In3AlAs2P2 (Pmc21) was studied in r²SCAN+rVV10, where its net spin moment equals 0.00 Bohr magnetons per atom.
MgPt2Al4 (R-3m) was studied in DFT-r2SCAN, where its net spin moment equals 0.00 Bohr magnetons per atom.
TlThF5 (C2/m) was studied in DFT-r2SCAN, where its net spin moment equals 0.00 Bohr magnetons per atom.
Within DFT-HSE06, Zn2TiO4 (Imma) is found to have a net spin moment of 0.00 Bohr magnetons per atom.
Within DFT-r2SCAN, Ca4Ga3Al3O13 (P-43n) is found to have a net spin moment of 0.00 Bohr magnetons per atom.
Within DFT-r2SCAN, O3-LiCoO2 is found to have a net spin moment of 0.00 Bohr magnetons per atom.
Within DFT-PBEsol, Ca3Sc4Al5 (P4/mmm) is found to have a net spin moment of 0.00 Bohr magnetons per atom.
Within DFT-PBEsol, Ca5CdSn3 (R-3m) is found to have a net spin moment of 0.00 Bohr magnetons per atom.
Rb2HfI6 (Fm-3m) was studied in r²SCAN+rVV10, where its net spin moment equals 0.00 Bohr magnetons per atom.
Within DFT-HSE06, Cs2Li3GaO4 (Ibam) is found to have a net spin moment of 0.00 Bohr magnetons per atom.
La3TiAs5 (P63/mcm) was studied in r²SCAN+rVV10, where its net spin moment equals 0.00 Bohr magnetons per atom.
Ag3FeSc3RhO9 (P3m1) was studied in r²SCAN+U, where its net spin moment equals 0.00 Bohr magnetons per atom.
Within DFT-r2SCAN, ZrPtGa (F-43m) is found to have a net spin moment of 0.33 Bohr magnetons per atom.
Within r²SCAN+D4, Li2HgO2 (I4/mmm) is found to have a net spin moment of 0.00 Bohr magnetons per atom.
Within DFT-PBE, 12R-Cs2NaCrF6 is found to have a net spin moment of 0.30 Bohr magnetons per atom.
YNi2As2 (P4/nmm) was studied in DFT-r2SCAN, where its net spin moment equals 0.00 Bohr magnetons per atom.
Within DFT-r2SCAN, Na4Ti11O24 (Cmcm) is found to have a net spin moment of 0.00 Bohr magnetons per atom.
Na3UN3 (Pm-3m) was studied in DFT-PBE, where its net spin moment equals 0.00 Bohr magnetons per atom.
MnPoBr6 (Fdd2) was studied in r²SCAN+U+rVV10 (remark: the magnetic order is undecided), where its net spin moment equals 0.00 Bohr magnetons per atom.
Within DFT-r2SCAN, Ti2SnB (P-6m2) (remark: the magnetic order is undecided) is found to have a net spin moment of 0.14 Bohr magnetons per atom.
KC9 (C2/m) was studied in r²SCAN+rVV10, where its net spin moment equals 0.00 Bohr magnetons per atom.
Within DFT-PBE, spherocobaltite (CoCO3) is found to have a net spin moment of 0.00 Bohr magnetons per atom.
Within DFT-r2SCAN, elpasolite Rb2NaAlF6 (Fm-3m) is found to have a net spin moment of 0.00 Bohr magnetons per atom.
Co4Ni3Pt (R-3m) was studied in DFT-r2SCAN, where its net spin moment equals 1.24 Bohr magnetons per atom.
Within DFT-r2SCAN, LiMoO2(PO4) (P1) is found to have a net spin moment of 0.00 Bohr magnetons per atom.
InBO2 (R-3m) was studied in DFT-r2SCAN, where its net spin moment equals 0.00 Bohr magnetons per atom.
BaB2S4 (I422) was studied in r²SCAN+rVV10, where its net spin moment equals 0.00 Bohr magnetons per atom.
Zn2(HPO3)2·5H2O (P-1) was studied in DFT-r2SCAN, where its net spin moment equals 0.00 Bohr magnetons per atom.
K2MnF6 (P63mc) was studied in DFT-r2SCAN, where its net spin moment equals 0.33 Bohr magnetons per atom.
Within DFT-r2SCAN, SrGa4O7 (C2/c) is found to have a net spin moment of 0.00 Bohr magnetons per atom.
Within DFT-r2SCAN, half-Heusler ScPdSb (F-43m) is found to have a net spin moment of 0.00 Bohr magnetons per atom.
CeSeSI2 (C2/m) was studied in r²SCAN+rVV10, where its net spin moment equals 0.00 Bohr magnetons per atom.